Computed values

[r2SCAN] Mo5 W1 [C2/m]: colour parameter L* = 81, color coordinate a* = 1, CIE b* = -1, CIE 1976 a,b chroma = 1
[r2SCAN] MoRh3Zn2 [P4/mmm]: colour parameter L* = 83, color coordinate a* = -1, CIE b* = 5, CIE 1976 a,b chroma = 5
[r2SCAN] MnPd4Au4 [I4/mmm]: colour parameter L* = 79, color coordinate a* = 1, CIE b* = 2, CIE 1976 a,b chroma = 2
[r2SCAN] S3 Ta2 [P2_1/m]: colour parameter L* = 66, color coordinate a* = 1, CIE 1976 a,b chroma = 2
[r2SCAN] Al1 Sb1 V6 [Pm-3]: colour parameter L* = 82, color coordinate a* = 0.00, CIE b* = 2, CIE 1976 a,b chroma = 2
[r2SCAN] B1 Ca1 N1 Pd1 [P4/nmm]: colour parameter L* = 63, color coordinate a* = 5, CIE b* = -2, CIE 1976 a,b chroma = 5
[r2SCAN] Au3 Cs4 [I-43d]: colour parameter L* = 32, color coordinate a* = -2, CIE b* = -19, CIE 1976 a,b chroma = 19
[r2SCAN] Ag2 Au1 F1 [R3m]: colour parameter L* = 77, color coordinate a* = 19, CIE b* = 21, CIE 1976 a,b chroma = 29
[r2SCAN] P1 S1 Sc1 [P4/nmm]: colour parameter L* = 73, color coordinate a* = 2, CIE b* = 1, CIE 1976 a,b chroma = 2
[r2SCAN] La3CuZn2 [Cmmm]: colour parameter L* = 82, color coordinate a* = -3, CIE b* = 0.00, CIE 1976 a,b chroma = 3
[r2SCAN] La2 Mg6 Sn3 [P-62m]: colour parameter L* = 80, color coordinate a* = 7, CIE b* = -3, CIE 1976 a,b chroma = 7
[r2SCAN] Ba1 Ca2 Pd1 Sr1 [P4/mmm]: colour parameter L* = 82, color coordinate a* = -7, CIE b* = 18, CIE 1976 a,b chroma = 19
[r2SCAN] Ba1 Ge2 Ni2 [C2/m]: colour parameter L* = 73, color coordinate a* = 2, CIE b* = 10, CIE 1976 a,b chroma = 10
[r2SCAN] Mg1 P1 Pd6 [R-3]: colour parameter L* = 77, color coordinate a* = 2, CIE b* = 6, CIE 1976 a,b chroma = 6
[r2SCAN] Ba2 Cu1 Ga4 Ge3 [P-4m2]: colour parameter L* = 79, color coordinate a* = 1, CIE b* = -2, CIE 1976 a,b chroma = 2
[r2SCAN] Fe5 Mn2 V1 [I4/mmm]: colour parameter L* = 79, color coordinate a* = 1, CIE b* = 1, CIE 1976 a,b chroma = 1
[r2SCAN] Pt2 Sc2 Zn15 [R-3m]: colour parameter L* = 79, color coordinate a* = 1, CIE b* = 6, CIE 1976 a,b chroma = 7
[r2SCAN] La4N3S [R-3m]: colour parameter L* = 52, color coordinate a* = -7, CIE b* = -8, CIE 1976 a,b chroma = 11
[r2SCAN+rVV10] ordered Hf2Te2.5S0.5 [C2/m]: colour parameter L* = 77, color coordinate a* = -2, CIE b* = 12, CIE 1976 a,b chroma = 12
[r2SCAN] Au1 Si1 Y2 [Amm2]: colour parameter L* = 76, color coordinate a* = 0.00, CIE b* = 2, CIE 1976 a,b chroma = 2
[r2SCAN] La1 Mg3 Pd2 [P6/mmm]: colour parameter L* = 80, color coordinate a* = 5, CIE b* = 13, CIE 1976 a,b chroma = 14
[r2SCAN] BaNi2InSn [P4/nmm]: colour parameter L* = 78, color coordinate a* = 2, CIE b* = 13, CIE 1976 a,b chroma = 13
[r2SCAN] Ca1 Cu3 Zn2 [P6/mmm]: colour parameter L* = 88, color coordinate a* = 3, CIE b* = 12, CIE 1976 a,b chroma = 12